PBEsol gives rhombohedral sodium lanthanum oxide (space group R3m, No. 160) (remark: without LO-TO splitting) a highest zone-center phonon frequency of 420 cm-1.

r2SCAN predicts that HfZr2Ni4As4 (space group Pm) has a field gradient Vzz (Hf) of -15.1 ×10²¹ V/m², a field gradient's asymmetry (Hf) of 0.97, a quadrupole coupling size (Hf) of 1234 MHz and a highest NQR line (Hf) of 238 MHz.

HSE06 predicts that orthorhombic CuCd (space group Pnma, No. 62) (on the lattice of PdCd) has a calculated band gap of 0.0 eV.

r2SCAN+rVV10 gives K2PbZn2Se4 (space group C2/m) an energy above hull of 23 meV/atom, a cohesive energy of 3.12 eV/atom, a density of 4.96 g/cm³ and a formation energy with spin-orbit coupling of -0.967 eV/atom.

HSE06 with spin–orbit coupling gives the GaP$_{0.1875}$As$_{0.8125}$–Ge heterointerface, coherently strained to (110)-oriented Ge (remark: this method failed a lab check: barrier for electrons) an electron barrier from the first layer into the second of -0.080 eV.

MACE-MPA-0 (machine-learned potential) predicts that MgMnNi₄Au₂N₂ (space group I4/mmm, No. 139) (ε_biax = -1% in the (100) plane) (remark: not the ground state) has a lowest optical phonon at the zone centre (negative if imaginary) of 57.23 cm⁻¹.

r2SCAN+rVV10 gives hexagonal NbN (10$\bar{1}$0) grown on InSe (0001) (P$\bar{6}$m2) a shortest distance across of 3.24 Å and an interface dipole of 0.0468 eV.

HSE06 predicts that Tl2U2TiS6 (space group C2/m) has a calculated least direct gap of 0.83 eV.

r2SCAN predicts that CoSbP2 (space group Immm) (no spin) has a volume of 17 Å³/atom.

r2SCAN predicts that tetragonal YTiP (space group I4/mmm, No. 139) (remark: the magnetic order is undecided) has a net magnetic moment of 0.1 μB/atom.

HSE06 predicts that C on N's site next to P on Si's site in β-Si3N4 (space group P63/m) (remark: some electrons of C_N–P_Si(-4) may be the host's own; C_N–P_Si(-4) may not be converged; some electrons of P_Si(-3) may be the host's own) has a binding energy (positive if they attract) (C_N(-1) + P_Si(-3) → C_N–P_Si(-4)) of -1.22 eV.

r2SCAN predicts that triclinic PtSi$_3$P$_2$ (space group P1, No. 1) has a bulk modulus of 134 GPa.

r2SCAN predicts that triclinic Ba$_2$PbYbO$_6$ (space group P$\bar{1}$, No. 2) has a net magnetic moment of 0.0 μB/atom.

r2SCAN+rVV10 gives tetragonal LaZrSb (space group P4/nmm, No. 129) a calculated band gap with spin-orbit coupling of 0.00 eV.

r2SCAN+rVV10 gives monoclinic tantalum pentafluoride (space group Cc, No. 9) a formation energy of -3.4 eV/atom. In the lab, TaF5 (C2/m) shows a formation enthalpy of -1902 kJ/mol (298 K).

r2SCAN+U gives rhombohedral NiPtO$_3$ (space group R$\bar{3}$, No. 148) (at 300 K) a frequency below which heat is carried (50%) of 78 cm-1 and a frequency below which heat is carried (90%) of 133 cm-1.

r2SCAN with spin–orbit coupling gives orthorhombic BaPbSe$_2$ (space group Pmm2, No. 25) a valence spin splitting of 44 meV, a valence spin splitting coefficient α of 0.71 eV Å, a conduction spin splitting of 300 meV and a conduction spin splitting coefficient α of 3.3 eV Å.

r2SCAN gives a (100)-oriented surface of tetragonal FrLiHgSe$_2$ (space group I$\bar{4}$m2, No. 119) (4.4 Å film) a surface ionization energy of 5.0 eV.

PET-MAD-S 1.6 (machine-learned potential) gives CaHe2HfF6 (space group Fm-3m) a longitudinal speed of sound in a polycrystal of 4.601 km/s, a transverse speed of sound in a polycrystal of 2.121 km/s and an elastic Debye temperature of 284.3 K.

r2SCAN gives triclinic Ag$_2$TaV$_2$S$_6$ (space group P$\bar{1}$, No. 2) a mean Bader basin volume (Ag) of 21.9 Å³, a mean Bader basin volume (Ta) of 11.8 Å³, a mean Bader basin volume (V) of 9.8 Å³ and a mean Bader basin volume (S) of 23.9 Å³.

r2SCAN predicts that γ-TiAl (space group P4/mmm) has a rms displacement along one axis at 298 K (Ti) of 0.071 Å and a rms displacement along one axis at 298 K (Al) of 0.074 Å.

r2SCAN gives monoclinic Sr$_3$MgGe$_2$O$_8$ (space group C2/c, No. 15) a quadrupole coupling size (Ge) of 30.9 MHz and a highest NQR line (Ge) of 4.94 MHz.

r2SCAN+rVV10 predicts that Na(110) on TaC(001) (rock salt structure) has a work of separation of 0.90 J/m², a work of adhesion (at most twice the metal's surface energy) of 0.53 J/m², a contact angle of 0 degrees and a spacing of 2.56 Å.

r2SCAN+rVV10 predicts that orthorhombic GePS (space group Pnna, No. 52) has an electron mass within layers of 1.1 m_e, an electron density of states mass of 1.6 m_e, an effective density of conduction states at 300 K of 5.2e+19 per cm³, a distance to the next conduction band of 0.22 eV, a hole mass of 0.77 m_e and a hole mass within layers of 0.85 m_e.